Within AMSET (r2SCAN's bands fitted to HSE06's, with spin-orbit coupling), Cu3TaPdTe4 (P-43m, No. 215) (temperature: 300, bands: hse06, carriers: holes, doping: 19) is found to have an AMSET-predicted Seebeck coefficient α at nh = 10¹⁹ cm⁻³ and T = 300 K of 383 uV/K, a peak thermoelectric power factor (PF) for holes calculated with AMSET at 300 K of 65.4 μW/(cm K²) and a p-type zT_max at 300 K for an assumed κ_lat of 1.17.
Within AMSET in r2SCAN with spin-orbit coupling, RbSmSe2 (R-3m) is found to have an AMSET-predicted Seebeck coefficient α at nh = 10¹⁹ cm⁻³ and T = 300 K of 243 uV/K.
Within AMSET (r2SCAN's bands fitted to HSE06's, with spin-orbit coupling), tetragonal AgI (P4/nmm) is found to have an AMSET-predicted Seebeck coefficient α at nh = 10¹⁹ cm⁻³ and T = 300 K of 192 uV/K, a hole conductivity σp from AMSET (10¹⁹ holes/cm³, 300 K) of 89 S/cm, a 1/τ_POP (holes, pure crystal, 300 K) of 144.9 per ps and a POP share of the total hole scattering rate at 300 K (pure crystal) of 94 %.